In2AgCa3 (Cmmm)
functional: r²SCAN
shear modulus: 14.7 GPa
Young's modulus: 39.2 GPa
Poisson ratio: 0.33
density: 4.66 g/cm³
hydrostatic bulk modulus: 38.9 GPa
universal anisotropy index: 12

amorphous Ge54Si26Ti20 oxide
functional: r2SCAN with HSE06's shift
remark: a learned potential made the glass
calculated Tauc gap: 4.918 eV
refractive index at 633 nm: 1.681

PbCrO(BO3) (Pnma), (101) surface, ending in B over Pb, from the bulk band edges
functional: r2SCAN+U
surface ionization energy: 5.12 eV

m-Al13Co4 (C2/m)
functional: r²SCAN
shear modulus: 73.6 GPa
Young's modulus: 186 GPa
Poisson ratio: 0.26
density: 4.09 g/cm³
hydrostatic bulk modulus: 131 GPa
universal anisotropy index: 0.20
observed: CoAl3.25 (alloy): density 4.034 g/cm³ (X-ray)

CaZn2Sn2 (P4/nmm)
functional: r²SCAN
mean Bader basin volume (Ca): 16.1 Å³
mean Bader basin volume (Zn): 19.4 Å³
mean Bader basin volume (Sn): 30.9 Å³

PbAg2SrCl6 (R-3), +0.75% uniaxial strain along [1-100]
functional: r²SCAN
lowest optical phonon at the zone centre (negative if imaginary): 37.05 cm⁻¹

InNi4CuSe8 (F-43m)
functional: r²SCAN
electrons per atom (filled shells, In 5p): 1.7
electrons per atom (filled shells, Se 4p): 4.6
band centre from the Fermi level (filled shells, Se 4p): -3.53 eV

Mg3ScLuLa (I4/mmm)
functional: r²SCAN
density: 4.468 g/cm³
mean distance to the nearest neighbour: 3.216 Å
lattice constant a: 5.264 Å
lattice constant c: 23.16 Å
mean distance from the Mg site to its first shell of neighbours: 3.433 Å

Zr2Mg3O7 (Cmcm)
functional: r²SCAN
density: 4.26 g/cm³
energy above competing phases: 180 meV/atom
cohesive energy: 6.21 eV/atom

Al(100) (Fm-3m)/SrMg2N2(10-11) (P-3m1) interface
functional: r2SCAN+rVV10
shortest distance across: 1.85 Å
interface dipole: 1.87 eV

Ga3Ta4Y2N3 (C2/c)
functional: r²SCAN
states at the Fermi level per eV per atom of its element (Y 4d): 0.37
states at the Fermi level per eV per atom of its element (Ta 5d): 0.56
states at the Fermi level per eV per atom of its element (Ga 4s): 0.024
states at the Fermi level per eV per atom of its element (Ga 4p): 0.12
states at the Fermi level per eV per atom of its element (N 2p): 0.080

AlAuBa (P4/nmm)
functional: r²SCAN
states at the Fermi level: 0.56 per eV per atom

VSe (P63/mmc)
functional: r2SCAN shifted to the HSE06 gap
refractive index at 589 nm (across c): 3.04
refractive index at 589 nm (along c): 3.28

ZnRh3Hf4 (I4/mmm)
functional: r²SCAN
resistivity times mean free path along worst axis: 17.4 ×10⁻¹⁶ Ω m²

Sr2(NO3)(OH)3 (P-62m), interstitial Li
functional: r2SCAN with HSE06 band edges
transition level above valence band (+1/0): 2.81 eV
transition level below conduction band (+1/0): 1.93 eV

KRbBr2 (P4/mmm)
functional: r2SCAN+SOC
valence spin splitting: 0.00 meV
valence spin splitting coefficient α: 0.00 eV Å
conduction spin splitting: 0.00 meV
conduction spin splitting coefficient α: 0.00 eV Å

Y2LaTe3 (Immm)
functional: r2SCAN+rVV10
states at the Fermi level: 0.60 per eV per atom

AlNaSiO4 (C2)
functional: HSE06+BSE
binding energy of the lowest direct exciton: 1.064 eV
refractive index at 589 nm with excitons: 1.595
observed: AlNaSiO4 (nepheline, P63): refractive index 1.542 (at 589 nm)

LaRu2GeN (Cmcm)
functional: r²SCAN
resistivity at 300 K: 37.0 μΩ cm

K4UO2(PO4)2 (P42/nmc)
functional: r²SCAN
net moment: 0.00 μB per atom

C16H10N2 (P21/c)
functional: G0W0 with the Bethe-Salpeter equation (from r2SCAN)
energy of the lowest direct exciton by G0W0 and the Bethe-Salpeter equation: 1.97 eV
calculated binding energy of the exciton that the optical gap counts: 1.78 eV
binding energy of the lowest singlet exciton on G0W0's levels: 1.78 eV

MgCdAs4 (F222), carriers: holes, per-atom: 0.1
functional: r²SCAN
superconducting temperature with 0.1 holes per atom in r2SCAN: 8.9 K
superconducting temperature by anisotropic theory with 0.1 holes per atom in r2SCAN: 9.9 K
electron-phonon coupling λ with 0.1 holes per atom in r2SCAN: 1.21
logarithmic mean energy of the phonons that couple with 0.1 holes per atom in r2SCAN: 8.2 meV

GaLiO2 (I41/amd)
functional: GW (G₀W₀@r2SCAN)
calculated smallest direct gap: 6.142 eV
observed: GaLiO2 (orthorhombic, Pna21): band gap 5.6 eV

ZnScY2O (P4/mmm)
functional: r²SCAN
interband ε2 (0.5 eV): 10
interband ε2 (0.75 eV): 12
interband ε2 (1 eV): 17
interband ε2 (1.25 eV): 22
interband ε2 (1.5 eV): 24
interband ε2 (2 eV): 22